## AgPS [Pnma], Ag vacancy defect, in the growth environment that most promotes this defect
r2SCAN with HSE06 band edges results
formation energy with Fermi level at valence band top (charge 0): 0.77 eV
formation energy with Fermi level at valence band top (charge -1): 0.81 eV

## KAuI4O12 [C2], interstitial H, reservoirs: phases into which the host would decompose
r2SCAN with HSE06 band edges results
remark: further charges may be stable
formation energy with Fermi level at valence band top (charge +1): -1.43 eV
formation energy with Fermi level at valence band top (charge -1): 5.21 eV

## SnPtTe [Pca2_1], I dopant on a Te site, in the growth environment that most promotes this defect
r2SCAN with HSE06 band edges results
remark: further charges may be stable
formation energy with Fermi level at valence band top (charge +1): 1.03 eV
formation energy with Fermi level at valence band top (charge 0): 1.19 eV

## Os2Mg4LiH13 [P6_3/mmc], Al dopant on a Mg site, 4e site (0, 0, 0.15), in equilibrium with the decomposition products of the host
r2SCAN with HSE06 band edges results
remark: further charges may be stable
formation energy with Fermi level at valence band top (charge +1): -0.82 eV

## chalcopyrite MgSiAs2, Al dopant on a Si site, in the growth environment that most promotes this defect
r2SCAN with HSE06 band edges results
remark: further charges may be stable
formation energy with Fermi level at valence band top (charge 0): 1.13 eV
formation energy with Fermi level at valence band top (charge -1): 1.26 eV

## InAgS2 [R-3m], N dopant on a S site, in the growth environment that most promotes this defect
r2SCAN with HSE06 band edges results
formation energy with Fermi level at valence band top (charge +1): 4.09 eV
formation energy with Fermi level at valence band top (charge 0): 4.02 eV
formation energy with Fermi level at valence band top (charge -1): 4.04 eV

## La(CN2)Cl [P21/m], Cl on N's site, site 2e at 0.12 0.25 0.88, in equilibrium with the phases into which the crystal would decompose
r2SCAN with HSE06 band edges results
remark: further charges may be stable
formation energy with Fermi level at valence band top (charge 0): 3.30 eV
formation energy with Fermi level at valence band top (charge -1): 7.38 eV
formation energy with Fermi level at valence band top (charge -2): 10.61 eV
formation energy with Fermi level at valence band top (charge -3): 14.80 eV
formation energy with Fermi level at valence band top (charge -4): 18.97 eV

## TiLiF5 [C2/c], Mg dopant on a Li site, in the growth environment that most promotes this defect
r2SCAN with HSE06 band edges results
remark: further charges may be stable
formation energy with Fermi level at valence band top (charge +1): -4.44 eV
formation energy with Fermi level at valence band top (charge 0): -0.10 eV